DFT results

With r2SCAN+U+rVV10, we obtain for rhombohedral K3Na3VI8 [R-3m] a shortest V–I distance of 2.93 angstrom, a shortest Na–I distance of 3.19 angstrom and a shortest K–I distance of 3.44 angstrom.
Calculations on monoclinic TaPt2Cu2 [C2/m] with r²SCAN yield a d_NN(Cu–Cu) of 2.63 angstrom and a shortest Ta–Pt distance of 2.66 angstrom.
With r²SCAN, we obtain for monoclinic RbSrNbO4 [P2_1/m] a shortest Nb–O distance of 1.83 angstrom, a shortest Sr–O distance of 2.46 angstrom and a shortest Rb–O distance of 2.78 angstrom.
With r²SCAN, we obtain for triclinic LaBi7Ti6O24 [P1] a shortest Ti–O distance of 1.75 angstrom, a shortest Bi–O distance of 2.19 angstrom and a shortest La–O distance of 2.47 angstrom.
Calculations on RbKH2 [R-3m] with r²SCAN yield a shortest K–H distance of 2.87 angstrom and a shortest Rb–H distance of 2.97 angstrom.
With r²SCAN, we obtain for tetragonal Rb2NaEuF6 [I4/m] a shortest Eu–F distance of 2.21 angstrom, a shortest Na–F distance of 2.27 angstrom and a shortest Rb–F distance of 2.91 angstrom.
With r²SCAN, we obtain for monoclinic SmPN3 [C2/c] a d_NN(N–N) of 1.53 angstrom, a shortest P–N distance of 1.59 angstrom and a shortest Sm–N distance of 2.39 angstrom.
With r²SCAN, we obtain for Sr5Pt2Zn5 [C2/m] a shortest Pt–Zn distance of 2.54 angstrom, a d_NN(Zn–Zn) of 2.86 angstrom, a shortest Sr–Pt distance of 3.16 angstrom and a shortest Sr–Zn distance of 3.19 angstrom.